Calculated properties

With r2SCAN+D3(BJ), we obtain for Ga2ZnGeO6 (P-3m1) (remark: doubtful) a lattice thermal conductivity along the c axis at 300 K of 1.861 W/(m K).
With r2SCAN, we obtain for Ga4AlP4Sb (R3m) (remark: doubtful) a lattice thermal conductivity along the c axis at 300 K of 14.50 W/(m K).